Simulation summary

formula & space group & method & result \\
\hline
Nb3RuCN3 & Pm & optPBE-vdW & conventional cell volume 87.67 Å³; number of atoms in the cell 8; volume per atom 10.96 Å³ \\
Ra$_2$Mg(PO$_4$)$_2$ & P2$_1$/c, No. 14 & DFT (r2SCAN) & conventional cell volume 799.2 Å³; number of atoms in the cell 52 \\